Q: What does r2SCAN give for CsCa(N₃)₃·H₂O (P1̄, #2)?
A: The magnitude of the Ca quadrupole coupling constant is 1.12 MHz, the position of the highest-frequency peak in the calcium NQR spectrum is 0.229 MHz, the zz component of the O electric-field-gradient tensor in its principal axis system is -13.9 ×10²¹ V/m², the O-site field-gradient asymmetry parameter is 0.78, the magnitude of the O quadrupole coupling constant is 8.61 MHz and the position of the highest-frequency peak in the oxygen NQR spectrum is 2.36 MHz.

Q: What does PET-OMat-S (machine-learned potential) give for Al2 Ga2 N1 P3 (P3m1, #156)?
A: The bulk modulus K is 89 GPa.

Q: What does r2SCAN give for Al9 Ge1 Mn3 (P6₃/mmc, #194)?
A: The density ρ is 4.18 g/cm^3.

Q: What does r2SCAN give for ordered Ga₀.₅Al₀.₅P (R3m, #160)?
A: The G-modulus is 54.4 GPa, the Young's modulus is 136 GPa, the transverse contraction ratio is 0.25, the density ρ is 3.22 g/cm^3, the bulk modulus of elasticity is 89.0 GPa and the universal anisotropy index (5G_V/G_R + K_V/K_R − 6) is 0.46.

Task: estimate the r2SCAN+U+rVV10 result for KSrCoBr5 (C2/c).
Answer: calculated smallest direct gap 3.35 eV

Q: What does DD-r2SCANH with spin-orbit coupling give for PbPt7(SO4)8 (P-1)?
A: The calculated band gap is 4.53 eV.

Q: What does SevenNet-l3i5 (machine-learned potential) give for Al5 Cu2 Ni2 Rh1 (P4mm, #99) (+1% biaxial strain parallel to (001), zero out-of-plane strain)?
A: The E(ε) − E(0) is 2.441 meV/atom and the avg. in-plane stress (+ = tension) is 2.967 GPa.

Task: estimate the r2SCAN result for Au1 Ca6 In2 (P4₂/mnm, #136).
Answer: unscreened plasma frequency 1.72 eV, rms band velocity at the Fermi level 3.38 ×10⁵ m/s, product of resistivity and mean free path 59.4 ×10⁻¹⁶ Ω m², lowest Drude plasma frequency 1.26 eV, highest plasma frequency ω_p in any direction 1.91 eV and product of resistivity and electron mean free path along the most favourable axis 50.9 ×10⁻¹⁶ Ω m²

Q: What does Boltzmann equation in r2SCAN give for As2 Ba1 Mg6 Si2 (I4/mmm, #139) (temperature: 300)?
A: The mean κ_lat at T = 300 K obtained by solving the phonon Boltzmann equation with r2SCAN force constants is 2.09 W m⁻¹ K⁻¹, the r2SCAN phonon thermal conductivity κ_ph in the direction of poorest heat conduction at 300 K is 0.54 W m⁻¹ K⁻¹, the maximum-to-minimum directional phonon thermal conductivity ratio at 300 K from the r²SCAN functional is 5.3, the mean fractional phonon linewidth ⟨Γ/ω⟩ at T = 300 K from r²SCAN is 2.1 % and the off-diagonal share of the lattice thermal conductivity at 300 K from r2SCAN Boltzmann transport is 8.73 %.

Q: What does r2SCAN+U give for V3W2O12 (Pbcn)?
A: The occupation n_3d per V atom is 3.0, the centre of gravity of the occupied V 3d states with respect to the Fermi energy is -5.15 eV, the occupation n_5d per W atom is 3.1, the centre of gravity of the occupied W 5d states with respect to the Fermi energy is -6.16 eV, the occupation n_2p per O atom is 4.8 and the centre of gravity of the occupied O 2p states with respect to the Fermi energy is -5.06 eV.

Task: estimate the r2SCAN result for Ba3 La1 O4 (I4/mmm, #139).
Answer: DOS within ~0.2 eV of E_F 0.234 states/eV per atom

Q: What does r2SCAN give for Ag3 Ba1 In3 (Pmmn, #59)?
A: The ε″ (interband, 3 eV) is 10 and the ε″ (interband, 5 eV) is 3.7.